Computed values

| Crystal | Symmetry | Method | Remark | Result |
|---|---|---|---|---|
| orthorhombic MgAg2GeS4 | Pmn21 | DFT-r2SCAN | - | me* along a 0.24 m₀; electron effective mass me* along the c direction 0.25 m₀; me*[010] 0.28 m₀ |
| hexagonal AlVB4 | P6/mmm | DFT-r2SCAN | The state that began with all its spins parallel has lost its moments, and lies 20 meV per spin above this order in r2SCAN, which is far less than parallel spins do in the model. So its spins don't follow the model, and none of these values can be relied on | θCW -431 K; magnon band width 386 meV |